First-principles data

With RPA+ on r²SCAN's orbitals, we obtain for Sn migration by the interstitial mechanism in ZnTe (zinc-blende, charge 0) (remark: this method missed its lab check) a migration energy for three-dimensional diffusion of 0.43 eV.
Calculations on interstitial silicon (Si_i) diffusion in HfO2 (polar orthorhombic, charge state 0) with HSE (remark: this method missed its lab check) yield a barrier height for migration in the [0 0 1] direction of 1.39 eV.
With HSE, we obtain for interstitial arsenic (As_i) diffusion in C (diamond-cubic, charge state -1) (remark: The program warned of excitonic_instability at the lowest form or on the highest hop, so an electronic state may not be the lowest; At the highest saddle the closed shell isn't the lowest electronic state; If the spin changes on the way, to 2 unpaired electrons, the barrier in r2SCAN could be as low as 7.31 eV; If the spin changes on the way, to 2 unpaired electrons, the barrier in HSE06 could be as low as 7.57 eV; r2SCAN's value in the smaller cell, where this and the later corrections are taken, differs from the larger cell's by 0.47 eV) a migration energy for three-dimensional diffusion of 8.18 eV.
With r²SCAN, we obtain for interstitial fluorine (F_i) diffusion in O2Si (α-quartz, charge state -1) (remark: this method missed its lab check) a barrier height for migration in the [0 0 1] direction of 0.28 eV.